Calculated properties

HfCu4S4 (space group I-42m, No. 121) / r²SCAN / powder d: 43.5 pm/V / largest d with pump and harmonic polarised alike: 59.5 pm/V / Miller ratio: 0.147 pm/V
tin monosulfide (SnS) (space group Cmc2_1, No. 36) / r²SCAN / powder d: 70.2 pm/V / largest d with pump and harmonic polarised alike: 110 pm/V / Miller ratio: 0.053 pm/V